At the r2SCAN level, EuB$_{2}$O$_{4}$ (Pbcn) shows a mean on site force constant (Eu) of 108 N/m, a mean on site force constant (B) of 640 N/m and a mean on site force constant (O) of 388 N/m.
According to r2SCAN+rVV10, InGeS3 (C2/m) has a mean on site force constant (In) of 109 N/m, a mean on site force constant (Ge) of 236 N/m and a mean on site force constant (S) of 131 N/m.
According to r2SCAN, MnP-type RhSb has a mean on site force constant (Rh) of 127 N/m and a mean on site force constant (Sb) of 166 N/m.
According to r2SCAN+rVV10, BSeF (P3m1) has a mean on site force constant (B) of 341 N/m, a mean on site force constant (Se) of 221 N/m and a mean on site force constant (F) of 234 N/m.
According to r2SCAN, CsCuO$_{2}$ (Cmcm) has a mean on site force constant (Cs) of 35 N/m, a mean on site force constant (Cu) of 451 N/m and a mean on site force constant (O) of 209 N/m.
According to r2SCAN+U, La2CuFeO6 (R-3) has a mean on site force constant (La) of 157 N/m, a mean on site force constant (Cu) of 287 N/m, a mean on site force constant (Fe) of 285 N/m and a mean on site force constant (O) of 151 N/m.
According to r2SCAN+U, SrNiP$_{2}$O$_{7}$ (P2$_{1}$/c) has a mean on site force constant (Sr) of 108 N/m, a mean on site force constant (Ni) of 195 N/m, a mean on site force constant (P) of 1022 N/m and a mean on site force constant (O) of 360 N/m.
At the r2SCAN+U level, PdCr$_{2}$O$_{6}$ (Pnnm) shows a mean on site force constant (Pd) of 623 N/m, a mean on site force constant (Cr) of 357 N/m and a mean on site force constant (O) of 238 N/m.
According to r2SCAN+rVV10, BaP$_{15}$ (P$\bar{1}$) has a mean on site force constant (Ba) of 60 N/m and a mean on site force constant (P) of 172 N/m.
According to r2SCAN+U, ZnNiCoF$_{6}$ (P$\bar{3}$1c) has a mean on site force constant (Zn) of 183 N/m, a mean on site force constant (Ni) of 201 N/m, a mean on site force constant (Co) of 216 N/m and a mean on site force constant (F) of 117 N/m.
According to r2SCAN+rVV10, MgHgSe2 (Cm) has a mean on site force constant (Mg) of 77 N/m, a mean on site force constant (Hg) of 91 N/m and a mean on site force constant (Se) of 106 N/m.
At the r2SCAN level, Ti3Sn7O20 (Cmmm) shows a mean on site force constant (Ti) of 290 N/m, a mean on site force constant (Sn) of 412 N/m and a mean on site force constant (O) of 227 N/m.
At the r2SCAN level, Sr$_{2}$PdF$_{6}$ (Cmce) shows a mean on site force constant (Sr) of 127 N/m, a mean on site force constant (Pd) of 373 N/m and a mean on site force constant (F) of 101 N/m.
At the r2SCAN level, YCoAl$_{2}$ (Cmcm) shows a mean on site force constant (Y) of 103 N/m, a mean on site force constant (Co) of 127 N/m and a mean on site force constant (Al) of 119 N/m.
At the r2SCAN level, Al3 B4 O12 Pr1 (C2/c, No. 15) shows a mean on site force constant (Pr) of 240 N/m, a mean on site force constant (Al) of 307 N/m, a mean on site force constant (B) of 637 N/m and a mean on site force constant (O) of 374 N/m.
According to r2SCAN+U, BaFe$_{2}$(P$_{2}$O$_{7}$)$_{2}$ (P$\bar{1}$) has a mean on site force constant (Ba) of 77 N/m, a mean on site force constant (Fe) of 264 N/m, a mean on site force constant (P) of 1007 N/m and a mean on site force constant (O) of 361 N/m.
According to r2SCAN, RbLaW2O8 (C2/m) has a mean on site force constant (Rb) of 54 N/m, a mean on site force constant (La) of 159 N/m, a mean on site force constant (W) of 795 N/m and a mean on site force constant (O) of 246 N/m.
At the r2SCAN+rVV10 level, Ba$_{3}$P$_{4}$ (Fdd2) shows a mean on site force constant (Ba) of 74 N/m and a mean on site force constant (P) of 109 N/m.
According to r2SCAN+U, CaV$_{4}$O$_{10}$ (Pmm2) has a mean on site force constant (Ca) of 118 N/m, a mean on site force constant (V) of 595 N/m and a mean on site force constant (O) of 253 N/m.
At the r2SCAN level, CuIn$_{2}$S$_{4}$ (I$\bar{4}$) shows a mean on site force constant (Cu) of 88 N/m, a mean on site force constant (In) of 144 N/m and a mean on site force constant (S) of 118 N/m.
At the r2SCAN+rVV10 level, AuGaSe$_{2}$ (I$\bar{4}$2m) shows a mean on site force constant (Au) of 134 N/m, a mean on site force constant (Ga) of 118 N/m and a mean on site force constant (Se) of 139 N/m.
At the r2SCAN+U level, CrTi$_{6}$O$_{12}$ (P$\bar{1}$) shows a mean on site force constant (Cr) of 359 N/m, a mean on site force constant (Ti) of 285 N/m and a mean on site force constant (O) of 216 N/m.
According to r2SCAN, Rb$_{2}$O$_{2}$H$_{2}$SeCl$_{4}$ (Cmc2$_{1}$) has a mean on site force constant (Rb) of 26 N/m, a mean on site force constant (O) of 423 N/m, a mean on site force constant (H) of 290 N/m, a mean on site force constant (Se) of 367 N/m and a mean on site force constant (Cl) of 45 N/m.
According to r2SCAN, PtIn (C2/m) has a mean on site force constant (Pt) of 118 N/m and a mean on site force constant (In) of 122 N/m.